Computed values

Y2IrNi3 (R-3m), on the lattice of Sc2IrNi3
functional: DFT-r2SCAN
remark: doubtful
orientationally averaged unscreened plasma frequency: 4.120 eV
intraband plasma energy for polarisation parallel to the basal plane: 4.159 eV
bare c-axis plasma frequency ω_p,c: 4.040 eV

Ca1 Ge1 Zn1 (F-43m)
functional: DFT-PBEsol
remark: doubtful
orientationally averaged unscreened plasma frequency: 1.877 eV

In3 Li1 (Pm-3m)
functional: DFT-r2SCAN
orientationally averaged unscreened plasma frequency: 8.880 eV
orientationally averaged ρλ figure of merit: 8.898 10⁻¹⁶ Ω m²